Computed values

crystal & symmetry & functional & result \\
\hline
hexagonal ScZn3P3 & #194 & r²SCAN & cell volume V (Z = 2) 255.9 Å³ \\
orthorhombic Mn2Zn3Al3 & #47 & PET-OMat-S (machine-learned potential) & cell volume V 111.2 Å³; number of atoms in the cell 8; volume per atom 13.90 Å³ \\